Computed values

1. zircon-type ScPO4 [#141]: DFT-r2SCAN cell volume V 251.8 Å³, number of atoms in the cell 24
2. KN3 [#166]: optB88-vdW unit cell volume (hexagonal axes) 236.8 Å³, number of formula units Z 3
3. Zn6NiCo [#139]: DFT-r2SCAN volume of the unit cell (Z = 2) 206.1 Å³
4. Sr3In [Fm-3m]: DFT-r2SCAN cell volume 640.2 Å³, number of formula units Z 4, volume per atom 40.01 Å³
5. Au3HgY2Mg2 [#107]: DFT-HSE06 unit cell volume 339.3 Å³, number of atoms in the cell 16, volume per atom 21.21 Å³
6. SnCd2SiN4 [#7]: DFT-PBE volume of the conventional unit cell 224.8 Å³, number of formula units Z 2
7. NbMoS3Se [P3m1]: DFT (LDA) conventional cell volume (6 atoms) 109.8 Å³
8. Hf2ZrMoN4 [P3m1]: PET-OMat-S (machine-learned potential) unit-cell volume (Z = 1) 94.17 Å³, volume per atom 11.77 Å³
9. Mn2Au3Si [P21/m]: DFT-r2SCAN conventional cell volume 1259 Å³, number of formula units Z 12
10. RuSn2SrBa3O10 [#36]: DFT-r2SCAN cell volume V 1058 Å³, number of atoms in the cell 68
11. HfGeO4 [#59]: MACE-MPA-0 (machine-learned potential) (remark: doubtful: it relaxed to a cell whose proportions differ from the given one's by over 8%) unit-cell volume (Z = 2) 134.8 Å³
12. MoW [#67]: EAM (force field) cell volume 126.2 Å³, number of formula units Z 4, volume per atom 15.78 Å³
13. CuBiAgO4 [#74]: r2SCAN+U unit-cell volume 382.5 Å³, number of atoms in the cell 28
14. Ru2GaBi [P21]: DFT-PBEsol conventional cell volume (Z = 2) 131.4 Å³
15. Sr3SnN [Pm-3m]: r2SCAN+rVV10 volume of the conventional unit cell (Z = 1) 141.6 Å³
16. LaO(NO3) [Pcca]: DFT-r2SCAN conventional cell volume 313.2 Å³, number of atoms in the cell 24
17. Ag4TeSeS4 [#8]: PET-OMat-S (machine-learned potential) unit cell volume 405.7 Å³, number of atoms in the cell 20
18. Zn7Se4S2Te [#8]: DFT-r2SCAN unit-cell volume (Z = 2) 631.1 Å³, volume per atom 22.54 Å³
19. La4TeSe3At4 [Cm]: r2SCAN+D3(BJ) volume of the unit cell 962.7 Å³, number of formula units Z 2, volume per atom 40.11 Å³
20. Y4Ag2ZnGa [R-3m]: HSEsol unit-cell volume (hexagonal axes) 551.2 Å³, number of atoms in the cell 24, volume per atom 22.97 Å³
21. TaAlO4 [#12]: DFT-PBE volume of the unit cell (Z = 4) 289.7 Å³
22. IrMgPb2O6 [#225]: MACE-MPA-0 (machine-learned potential) volume of the unit cell (40 atoms) 513.5 Å³
23. Ti3CN2 [#63]: MACE-MPA-0 (machine-learned potential) unit cell volume 233.1 Å³, number of formula units Z 4
24. VGdO4 [#141]: r2SCANh unit cell volume 328.3 Å³, number of formula units Z 4, volume per atom 13.68 Å³